Simulation summary

r2SCAN+U predicts that FeO6OsPa (No. 15) has a magnetic moment of 0.11 μB/atom.